First-principles data

With r2SCAN meta-GGA, we obtain for Ti3TaNi2 [P4/mmm] a spectral reflectance R(λ) at 450 nm of 48 %, a spectral reflectance R(λ) at 550 nm of 48 %, a spectral reflectance R(λ) at 633 nm of 56 % and a spectral reflectance R(λ) at 650 nm of 59 %.
Calculations on Y2Pd3 [Immm] with r2SCAN meta-GGA yield a spectral reflectance R(λ) at 450 nm of 43 %, a spectral reflectance R(λ) at 550 nm of 44 %, a spectral reflectance R(λ) at 633 nm of 46 % and a spectral reflectance R(λ) at 650 nm of 48 %.
Calculations on Ba2Ca3Pt2 [C2/m] with r2SCAN meta-GGA yield a spectral reflectance R(λ) at 450 nm of 30 %, a spectral reflectance R(λ) at 550 nm of 56 %, a spectral reflectance R(λ) at 633 nm of 58 % and a spectral reflectance R(λ) at 650 nm of 58 %.
With r2SCAN meta-GGA, we obtain for Ba2CuZn7 [P-4m2] a spectral reflectance R(λ) at 450 nm of 60 %, a spectral reflectance R(λ) at 550 nm of 65 %, a spectral reflectance R(λ) at 633 nm of 66 % and a spectral reflectance R(λ) at 650 nm of 66 %.